DFT results

* PbSeCl (space group C2/m): r2SCAN+rVV10 shifted to the HSE06 gap index of refraction at 589 nm almost perpendicular to the ab-plane 2.73, refractive index at 589 nm for light polarized along b 3.03, RI at 589 nm (vibration direction 8° from a) 3.14
* NdPt3Al2 (space group P6/mmm): PBEsol, harmonic lowest non-acoustic phonon frequency at Γ using the PBEsol functional (negative values denote imaginary modes) -31 1/cm, highest Γ-point phonon frequency without LO-TO splitting (PBEsol) 388 1/cm, lowest cell-doubling zone-boundary phonon frequency from PBEsol (imaginary frequencies given as negative) -16 1/cm, PBEsol frequency of the most unstable phonon mode (negative, or 0 if no mode is unstable) -31 1/cm, maximum lattice vibrational frequency at the PBEsol level 429 1/cm
* CaGePt (space group Pnma, #62): r2SCAN DOS(E$_F$) (with SOC) 0.41 per eV per atom
* GeSi$_6$Sn (space group Pmm2, #25), neutral vacancy on the Sn sublattice (V$_{\mathrm{Sn}}$), 32 atoms/cell: MGGAC (remark: doubtful) net μ$_{spin}$ per cell 0.011 μ_B
* Cs2La2TeSe3 (space group P3m1), +3% biaxial strain in the (11-20) plane: HSE06 calculated energy gap 2.25 eV
* CeS (space group Fm-3m): revPBE+D3 formation enthalpy -2.12 eV atom⁻¹ [lab value: formation enthalpy = -468 kJ/mol (298 K, solution calorimetry)]
* Pt$_2$SrZn$_3$ (space group P6/mmm, #191): PBEsol bulk elastic modulus 108 GPa
* BaCaF$_4$O$_3$W (space group Cc, #9): CAM-B3LYP calculated energy gap 8.12 eV
* CaF$_6$GaLi (space group P$\bar{3}$1c, #163), at 300 kelvin: r2SCAN κ$_L$ along a 4.0 W/(m K), lattice thermal conductivity along the b axis 4.0 W/(m K), lattice thermal conductivity along [001] 3.9 W/(m K)
* HfSSe$_3$Ta (space group P3m1, #156), neutral S self-interstitial (S$_{\mathrm{i}}$), 24 atoms/cell: MS0 (remark: doubtful: the average over energy may be far from the value at the Fermi level itself, and can even change the other way) electronic DOS in a window of about ±0.4 eV centered on the Fermi energy 0.243 states/eV per atom
* Se$_3$SrY$_2$ (space group P$\bar{3}$m1, #164): r2SCAN+rVV10 unscreened plasma energy of the conduction electrons 3.22 eV, lowest principal unscreened plasma frequency 1.80 eV, lowest-energy plasmon 2.28 eV, extent of the optically clear region above the plasmon energy 0.00 eV, plasmonic figure of merit −ε′/ε″ at 633 nm 1.3, total solar absorptance of an opaque surface 45 %
* Ga2Ti7O6 (space group C2/m): r2SCAN formation enthalpy -2.35 eV atom⁻¹
* BaBr$_3$Rb (space group R3c, #161): r2SCAN+rVV10 mass density 3.53 g/cm^3, E$_{hull}$ (compound itself excluded from the hull) 84 meV atom⁻¹, atomization energy per atom 3.75 eV atom⁻¹
* Sr5Ga2 (space group C2/c): r2SCAN minimum strontium–gallium bond distance d$_{min}$ 3.25 angstrom
* F$_3$HgNa (space group P2$_1$3, #198): r2SCAN shifted to the HSE06 gap long-wavelength refractive index 1.58, high-frequency dielectric constant ε$_∞$ 2.51, real refractive index (589 nm) 1.61, V$_d$ 30, direct absorption edge (α = 1 μm⁻¹) 4.48 eV, calculated onset energy in excess of the band gap E$_g$ 1.28 eV
* Al$_2$S$_2$Se (space group I4$_1$md, #109): r2SCAN+rVV10 and r2SCAN dimensionless Fröhlich coupling strength for electrons 0.851, electron-polaron binding energy E$_b$ 39 meV, electron polaron effective mass 0.44 m0, hole Fröhlich coupling constant 2.09, hole-polaron binding energy E$_b$ 97 meV, h⁺ polaron eff. mass 3.4 m0
* Rh6Zn2B (space group Fm-3m): r2SCAN unscreened plasma energy of the conduction electrons 5.09 eV, lowest-energy plasmon 19.83 eV, plasmonic figure of merit −ε′/ε″ at 633 nm 0.97, total solar absorptance of an opaque surface 26 %, visible light transmittance of a 10 nm film 26 %, average interband contribution to Im(ε) in the 800–2500 nm range 73
* Ag$_2$CdSSe$_3$Si (space group Cm, #8): HSE06 calculated lowest direct bandgap 1.65 eV, calculated fundamental gap including spin–orbit effects 1.50 eV
* BiGaPt$_2$Zr$_2$ (101) (space group I$\bar{4}$2d, #122), outermost layer ZrBi, subsurface Pt, from the bulk band edges: HSE06 surface EA 3.08 eV
* (PCl4)(Cl3) (space group P-421m): r2SCAN+rVV10 CBM effective mass 2.60 m0
* LiVTe2 (space group C2/m): r2SCAN DOS(E$_F$) (with SOC) 0.30 per eV per atom
* 2H-molybdenum ditelluride (space group P6$_3$/mmc, #194), (0001) in-plane biaxial strain of -1%: PBEsol+DMFT highest long-lived on-site d-electron moment in the paramagnetic (PM) phase 0.000 μ_B, largest instantaneous d-shell magnetic moment 1.780 μ_B
* As$_6$Ca$_3$HfSc$_2$ (space group C2/m, #12): r2SCAN absorptive part of the interband relative permittivity at 0.5 eV 9.4, absorptive part of the interband relative permittivity at 0.75 eV 20, absorptive part of the interband relative permittivity at 1 eV 14, absorptive part of the interband relative permittivity at 1.25 eV 6.9, absorptive part of the interband relative permittivity at 1.5 eV 11, absorptive part of the interband relative permittivity at 2 eV 9.6
* CoSi$_2$(111) [Fm$\bar{3}$m]/YScO$_3$(110) [Pnma]: r2SCAN+rVV10 minimum interfacial distance 1.71 angstrom, dipole potential step across the interface 3.50 eV